When RhAg6 (space group I4/mmm) is calculated with HSE06 (remark: another spin order may be lower), the net magnetic moment is 0.81 μB per formula unit.
We ran MS0 on tetragonal Pr2Zr2O5S2 (space group No. 139) (remark: another spin order may be lower) and found that its net moment is 4.00 μB per formula unit.